SrCd2Sb2 [P-3m1] | HSE06 with spin–orbit coupling | undoped Seebeck coefficient (300 K) -235 μV/K | undoped Seebeck coefficient (600 K) -173 μV/K | undoped Seebeck coefficient (900 K) -126 μV/K